[PBEsol+SOC] UCo2 (Fd-3m, #227): magnetization M = 0.17 μ_B/atom